First-principles data

rhombohedral Zr₂MnZn₃ (space group R3̄m) was studied in optB86b-vdW, where its D(E) averaged from about 0.4 eV below to about 0.4 eV above E_F equals 0.780 states/eV per atom and its maximum site-projected spin moment equals 2.479 Bohr magnetons.
Within PBEsol, triclinic HfZr₅C₅ (space group P1̄) is found to have a D(E) averaged from about 0.4 eV below to about 0.4 eV above E_F of 0.326 states/eV per atom.
hexagonal Y₂N (space group P6₃mc) was studied in r2SCAN, where its D(E) averaged from about 0.4 eV below to about 0.4 eV above E_F equals 0.776 states/eV per atom.
Within HISS, cubic TiNb₂Mo (space group Fm3̄m) is found to have a D(E) averaged from about 0.4 eV below to about 0.4 eV above E_F of 1.173 states/eV per atom.